DFT results

RbScIn2Br6 (No. 148); r²SCAN+rVV10; volume of the conventional unit cell (hexagonal axes) 1067 Å³; number of atoms in the cell 30
Au2Bi2O2SSe (No. 99); r²SCAN+D3(BJ); volume of the conventional unit cell 144.9 Å³; number of atoms in the cell 8
YOs4Ge2 (P42/mnm); PBEsol; volume of the conventional unit cell 224.6 Å³; number of formula units Z 2; volume per atom 16.04 Å³
SrBe4O5 (C2); r2SCAN; volume of the conventional unit cell 1156 Å³; number of formula units Z 12
eta-Mo4Ni2C; PBE; volume of the conventional unit cell 1435 Å³; number of formula units Z 16
AgNiPS4 (No. 62); r²SCAN+rVV10; volume of the conventional unit cell 540.1 Å³; number of formula units Z 4; volume per atom 19.29 Å³
Na2Th3Te6 (No. 12); r²SCAN+rVV10; volume of the conventional unit cell (Z = 2) 757.7 Å³
KCrP2O7 (No. 5); PET-OMat-S (machine-learned potential); volume of the conventional unit cell (Z = 2) 350.8 Å³